Computed values

Crystal  Space group  Case  Functional  Result
ZrVF6  Fm-3m, #225  V 2p3/2 photoelectron line  DFT-HSE06  binding energy relative to the valence band maximum 511.32 eV
Ruddlesden–Popper Sr4Ti3O10  -  Ti 2p photoelectron line, reference: titanium, in space group 194  DFT-r2SCAN  binding energy relative to the valence band maximum 455.38 eV; binding energy shift ΔEB 1.58 eV; initial-state CLS -0.24 eV; final-state contribution to the core-level shift 1.81 eV
MgCd7Te8  F-43m, #216  Cd 3d5/2 photoelectron line  DFT-HSE06  binding energy relative to the valence band maximum 402.07 eV
wurtz-stannite AgCd2GaS4  -  Ag 3d photoelectron line, reference: silver, in space group 225  DFT-r2SCAN  binding energy relative to the valence band maximum 366.94 eV; binding energy shift ΔEB -1.36 eV; initial-state CLS -2.40 eV; final-state contribution to the core-level shift 1.04 eV
Ba2SrWO6  R-3, #148  W 4f photoelectron line, reference: tungsten, in space group 229  DFT-r2SCAN  binding energy relative to the valence band maximum 32.93 eV; binding energy shift ΔEB 1.53 eV; initial-state CLS -0.04 eV; final-state contribution to the core-level shift 1.57 eV
mullite-type Bi2Fe4O9  -  O 1s photoelectron line  r2SCAN+U  binding energy relative to the valence band maximum 528.16 eV
Cd3ZnTe4  P-43m, #215  Zn 2p photoelectron line, reference: zinc, in space group 194  DFT-r2SCAN  binding energy relative to the valence band maximum 1021.51 eV; binding energy shift ΔEB -0.29 eV; initial-state CLS -1.22 eV; final-state contribution to the core-level shift 0.92 eV
alpha-cristobalite SiO2  P41212, #92  O 1s photoelectron line, reference: IrO2, in space group 136  DFT-r2SCAN  binding energy relative to the valence band maximum 529.73 eV; binding energy shift ΔEB -0.27 eV; initial-state CLS -3.82 eV; final-state contribution to the core-level shift 3.55 eV
GeTe  Pnma, #62  Ge 3d photoelectron line, reference: germanium, in space group 227  DFT-r2SCAN  binding energy relative to the valence band maximum 29.81 eV; binding energy shift ΔEB 0.45 eV; initial-state CLS 0.31 eV; final-state contribution to the core-level shift 0.14 eV
MgZn3O4  Pmn21, #31  Mg 2p3/2 photoelectron line  DFT-HSE06  binding energy relative to the valence band maximum 46.98 eV
MgZnSe2  I-42d  Mg 2p3/2 core level  DFT-HSE06  binding energy relative to the valence band maximum 48.97 eV
orthorhombic ZnGeN2  -  N 1s photoelectron line, reference: TiN, in space group 225  DFT-r2SCAN  binding energy relative to the valence band maximum 395.90 eV; binding energy shift ΔEB -1.27 eV; initial-state CLS -2.16 eV; final-state contribution to the core-level shift 0.89 eV
rhombohedral beta-CuSCN  -  C 1s photoelectron line  DFT-HSE06  binding energy relative to the valence band maximum 285.13 eV
La2MoO6  I41/acd, #142  O 1s photoelectron line  DFT-HSE06  binding energy relative to the valence band maximum 526.81 eV